First-principles data

[DFT (PBE)] rock-salt MgS [Fm-3m]: unit-cell volume (8 atoms) = 145.8 Å³
[r2SCAN+U] BaCoRuO5 [P-1]: unit-cell volume (Z = 2) = 207.8 Å³
[r2SCAN0] CeB6 [Pm-3m]: unit-cell volume (Z = 1) = 70.21 Å³, volume per atom = 10.03 Å³
[r2SCAN+U+rVV10] CuCdF4 [I4/mcm]: unit-cell volume (Z = 4) = 288.0 Å³
[PET-OMat-S (machine-learned potential)] In3AlGa2N6 [P31m]: unit-cell volume (Z = 1) = 164.2 Å³
[DFT (r2SCAN)] Na3BiOsVO8 [P1]: unit-cell volume = 199.2 Å³, number of atoms in the cell = 14
[DFT (PBE)] Ca2HfZrO6 [P4/mmm]: unit-cell volume = 139.8 Å³, number of formula units Z = 1
[hybrid DFT (HSE06)] SrGeF [R-3m]: unit-cell volume (hexagonal axes, Z = 6) = 378.6 Å³
[DFT (PBEsol)] Zr3IrRh2Zn3 [P-62m]: unit-cell volume = 147.1 Å³, number of atoms in the cell = 9
[PET-OMat-S (machine-learned potential)] MoHf2C3 [P6_3mc]: unit-cell volume (12 atoms) = 175.8 Å³
[r2SCAN+rVV10] Au2CmBr5 [I4/m]: unit-cell volume (16 atoms) = 498.7 Å³
[r2SCAN+D3(BJ)-ATM] AlNbO4 [Pnc2]: unit-cell volume (12 atoms) = 120.4 Å³, volume per atom = 10.03 Å³
[DFT (r2SCAN)] A15 Nb3Os [Pm-3n]: unit-cell volume (Z = 2) = 136.3 Å³
[r2SCAN+rVV10] La4GaTeS2 [P2/m]: unit-cell volume (Z = 1) = 230.6 Å³, volume per atom = 28.83 Å³
[hybrid DFT (HSE06)] AgMg2GaS4 [Pmn2_1]: unit-cell volume (Z = 2) = 357.3 Å³
[DFT (r2SCAN)] La3Cu4Ga2 [C2/m]: unit-cell volume (Z = 2) = 376.0 Å³, volume per atom = 20.89 Å³
[MACE-MPA-0 (machine-learned potential)] TaNi2 [Cmmm]: unit-cell volume = 157.1 Å³, number of atoms in the cell = 12
[PET-MAD-S 1.6 (machine-learned potential)] Rb2N2F [C2/m]: unit-cell volume (10 atoms) = 214.6 Å³
[MACE-MPA-0 (machine-learned potential)] Ti2N2O [Cmc21]: unit-cell volume = 337.1 Å³, number of atoms in the cell = 20
[r2SCAN+D3(BJ)] β-BiI [C2/m]: unit-cell volume = 654.1 Å³, number of formula units Z = 8, volume per atom = 40.88 Å³
[r2SCAN+D3(BJ)] TiZrSeO5 [Pm]: unit-cell volume (Z = 1) = 101.1 Å³
[DFT (r2SCAN)] W [Im-3m]: unit-cell volume = 31.81 Å³, number of atoms in the cell = 2, volume per atom = 15.90 Å³
[MACE-MPA-0+D3(BJ) (machine-learned potential)] RbCs2OCl [P4/mbm]: unit-cell volume (10 atoms) = 346.9 Å³
[DFT (r2SCAN)] Na2Mg3Pb2 [Ibam]: unit-cell volume = 723.2 Å³, number of formula units Z = 4
[MACE-MPA-0 (machine-learned potential)] Si3C2Ge [Imm2]: unit-cell volume = 159.4 Å³, number of atoms in the cell = 12
[DFT (PBE)] YPdGe [F-43m]: unit-cell volume = 265.8 Å³, number of formula units Z = 4
[DFT (r2SCAN)] Sc2Be15Si2 [R-3m]: unit-cell volume (hexagonal axes) = 563.2 Å³, number of formula units Z = 3
[PET-MAD-S 1.6 (machine-learned potential)] Na2LiTlI4 [Cmmm]: unit-cell volume (Z = 2) = 544.7 Å³
[PET-OMat-S (machine-learned potential)] Mn3Pt2 [P4/mmm] (remark: not the ground state): unit-cell volume (Z = 2) = 145.9 Å³, volume per atom = 14.59 Å³
[DFT (PBEsol)] HfMoO4 [Cmmm]: unit-cell volume (12 atoms) = 142.1 Å³
[DFT (r2SCAN)] Cr2P2O7 [P2_1/c]: unit-cell volume = 254.1 Å³, number of formula units Z = 2, volume per atom = 11.55 Å³
[DFT (r2SCAN)] NdBiTe [P4/nmm]: unit-cell volume = 189.8 Å³, number of atoms in the cell = 6